Calculations on ZrTiNi$_2$Si$_2$ (R3m, no. 160) (same cell size and shape as ZrTiPt$_2$Si$_2$) with HSE06 yield a mean distance to the closest neighbouring atom of 2.505 Å and an average distance from the Ni site to its 8 nearest neighbors of 2.585 Å. With PBEsol, we obtain for the (10-10) surface of Sc3FeIn3Ge2 (P-62m) (18.3 Å film) a mean distance to the closest neighbouring atom of 2.697 Å, a z$_{max}$ − z$_{min}$ of the slab's atomic positions of 16.52 Å and a shortest interatomic distance of 2.579 Å. Calculations on the Co$_3$PdNi$_3$(100) surface (I4mm, no. 107) (d$_{slab}$ = 3.8 Å) with r²SCAN yield a mean distance to the closest neighbouring atom of 2.340 Å, a z$_{max}$ − z$_{min}$ of the slab's atomic positions of 3.026 Å and a shortest interatomic distance of 2.193 Å. Calculations on BaYb$_2$NiO$_5$ (Immm, no. 71) (+1.5% [001] uniaxial strain, lateral dimensions fixed) with HSE06 yield a mean distance to the closest neighbouring atom of 2.192 Å, a minimum distance from Ni to its nearest neighbors of 1.864 Å and a longest Ni–neighbour distance in the first coordination sphere of 1.864 Å. Calculations on the (11-20) surface of KRuTeO6 (P312) (7.8 Å film) with HSE06 (remark: not the ground state) yield a mean distance to the closest neighbouring atom of 1.943 Å, a z$_{max}$ − z$_{min}$ of the slab's atomic positions of 7.768 Å and a shortest interatomic distance of 1.664 Å. With PBEsol, we obtain for IrWO$_5$ (I4mm, no. 107) a mean distance to the closest neighbouring atom of 1.842 Å and a cell parameter a of 5.234 Å. With PBEsol, we obtain for LiAgBa$_2$Te$_2$F$_2$ (P$\bar{4}$m2, no. 115) (same cell size and shape as LiAgPb$_2$Te$_2$F$_2$) a mean distance to the closest neighbouring atom of 2.655 Å and an average distance from the Ba site to its 4 nearest neighbors of 2.576 Å. Calculations on a 2D sheet of InGeTe$_3$ (P$\bar{3}$1m, no. 162) (layer count 2) with r²SCAN+D3(BJ) yield a mean distance to the closest neighbouring atom of 2.628 Å, a distance between the outermost atomic planes of 11.02 Å and a mean interlayer distance of 7.218 Å.